Computed values

[WC] monoclinic Ti2CSn (C2/m, No. 12): electronic density of states near the Fermi level (within about 0.4 eV) = 0.639 states/eV per atom
[WC] tetragonal Mg3Cd3Zn4Sn2 (I4/mmm, No. 139): electronic density of states near the Fermi level (within about 0.4 eV) = 0.329 states/eV per atom
[WC] trigonal CuAg3Au3In5 (P3m1, No. 156): electronic density of states near the Fermi level (within about 0.4 eV) = 0.372 states/eV per atom
[PBEsol] cubic RuFe2Ga (F-43m, No. 216): electronic density of states near the Fermi level (within about 0.4 eV) = 1.041 states/eV per atom, spin polarisation near the Fermi level = 3.98 %, maximum local spin moment = 2.583 μB
[vdW-DF3-opt1] cubic dizirconium carbide (Fd-3m, No. 227): electronic density of states near the Fermi level (within about 0.4 eV) = 0.463 states/eV per atom
[PBEsol] cubic Mg4AgPt3Sb4 (P-43m, No. 215) (remark: doubtful): electronic density of states near the Fermi level (within about 0.4 eV) = 0.309 states/eV per atom, ΔH_mix relative to MgPtSb (F-43m) and MgAgSb (F-43m) = -12.44 meV atom⁻¹
[optB88-vdW] triclinic Ba4Cu2Au (P1, No. 1), Cm ordering: electronic density of states near the Fermi level (within about 0.4 eV) = 0.701 states/eV per atom
[vdW-DF-cx] tetragonal Zr4MoGa (P4/mcc, No. 124): electronic density of states near the Fermi level (within about 0.4 eV) = 1.085 states/eV per atom
[PBEsol] rhombohedral Mo3Si4C7 (R3m, No. 160), Sb-on-Si substitution (site 2 of 4), 25% Sb doping: electronic density of states near the Fermi level (within about 0.4 eV) = 0.387 states/eV per atom
[MS-B86bl] 5H-CaAlSi: electronic density of states near the Fermi level (within about 0.4 eV) = 0.322 states/eV per atom
[HSE03+SOC] hexagonal Ta2WN3 (P-62c, No. 190), constrained to the Ta2NbN3 lattice: electronic density of states near the Fermi level (within about 0.4 eV) = 0.306 states/eV per atom
[LDA] orthorhombic Zr2MoSi6 (C222, No. 21), neutral antisite Mo on the Si sublattice (next to 1 Mo, 5 Si and 4 Zr), 36-site supercell: electronic density of states near the Fermi level (within about 0.4 eV) = 0.372 states/eV per atom
[revTPSS] cubic Laves phase HfCr2, neutral missing Hf atom, 24-site supercell: electronic density of states near the Fermi level (within about 0.4 eV) = 1.065 states/eV per atom
[r2SCAN+rVV10] trigonal Hf4S3Se3Te2 (P3m1, No. 156): electronic density of states near the Fermi level (within about 0.4 eV) = 0.206 states/eV per atom, Voigt–Reuss–Hill shear modulus = 20.28 GPa, Young's modulus (Voigt–Reuss–Hill average) = 50.42 GPa, C11 = 113.8 GPa, C12 = 22.74 GPa, C13 = 9.52 GPa
[r²SCAN] orthorhombic Cr2Ru5Rh5 (Pmmm, No. 47): electronic density of states near the Fermi level (within about 0.4 eV) = 1.104 states/eV per atom
[r²SCAN] orthorhombic Ni2SnSb (Pmmn, No. 59), Cd-on-Sb substitution, on 1 of 8 sublattice sites: electronic density of states near the Fermi level (within about 0.4 eV) = 0.468 states/eV per atom